{"formula": "Cs₂TiAs₂", "sg": "No. 72", "xc": "r2SCAN+rVV10", "net moment [μB/formula unit]": 0.00}
{"formula": "TaVMoS₆", "sg": "No. 156", "xc": "PBEsol", "remark": "another spin order may be lower", "net moment [μB/formula unit]": 0.85}
{"formula": "Zr3CoSi3", "sg": "C2/m", "xc": "r2SCAN", "net moment [μB/formula unit]": 0.00}
{"formula": "CuCo₇", "sg": "No. 123", "xc": "LDA", "remark": "another spin order may be lower", "net moment [μB/formula unit]": 11.00}
{"formula": "Ti₂Mn₂Ir₂GaAl", "sg": "No. 115", "xc": "r2SCAN", "remark": "doubtful; another spin order may be lower", "net moment [μB/formula unit]": 6.42}
{"formula": "Ba₂MnTiO₅", "sg": "No. 46", "xc": "r2SCANh", "net moment [μB/formula unit]": 0.00}
{"formula": "NaLiV₂O₄", "sg": "No. 12", "xc": "r2SCAN+U", "net moment [μB/formula unit]": 0.00}
{"formula": "La₂Rh₄SbAs₃", "sg": "No. 115", "xc": "r2SCAN", "net moment [μB/formula unit]": 0.87}
{"formula": "ZnFeRhO₄", "sg": "No. 74", "xc": "r2SCAN+U", "net moment [μB/formula unit]": 0.00}
{"formula": "Pb₃NiNb₃SbO₁₃", "sg": "No. 9", "xc": "r2SCAN", "net moment [μB/formula unit]": 0.00}
{"formula": "strontium pyroarsenate", "sg": "No. 12", "xc": "r2SCAN", "net moment [μB/formula unit]": 0.00}
{"formula": "PdNi4", "sg": "C2/m", "xc": "r2SCAN", "remark": "another spin order may be lower", "net moment [μB/formula unit]": 3.33}
{"formula": "CsLiSe", "sg": "P213", "xc": "r2SCAN", "net moment [μB/formula unit]": 0.00}
{"formula": "MnCoAl₂", "sg": "No. 123", "xc": "PBE", "net moment [μB/formula unit]": 1.49}
{"formula": "CuAuCrO₅", "sg": "No. 12", "xc": "r2SCAN+U", "net moment [μB/formula unit]": 0.00}
{"formula": "FePtCu₂", "sg": "No. 139", "xc": "r2SCAN", "net moment [μB/formula unit]": 3.6}
{"formula": "RbAgF₅", "sg": "No. 4", "xc": "r2SCAN+rVV10", "net moment [μB/formula unit]": 0.00}
{"formula": "Ga₅TiO₄", "sg": "No. 2", "xc": "r2SCAN", "net moment [μB/formula unit]": 0.00}
{"formula": "Cd₃(SeO₃)₂(SeO₄)", "sg": "No. 4", "xc": "r2SCAN", "net moment [μB/formula unit]": 0.00}
{"formula": "CoIrNi₄Cu₂", "sg": "No. 139", "xc": "r2SCAN", "remark": "another spin order may be lower", "net moment [μB/formula unit]": 5.26}
{"formula": "PuGa₂", "sg": "No. 191", "xc": "LDA", "net moment [μB/formula unit]": 5.34}
{"formula": "HfTcCoSn", "sg": "No. 216", "xc": "r2SCAN", "net moment [μB/formula unit]": 0.00}
{"formula": "Bi₂FeRuO₆", "sg": "No. 146", "xc": "AM05", "remark": "another spin order may be lower", "net moment [μB/formula unit]": 3.98}
{"formula": "K3Cu2NiBr9", "sg": "C2/m", "xc": "r2SCAN+U+rVV10", "net moment [μB/formula unit]": 0.00}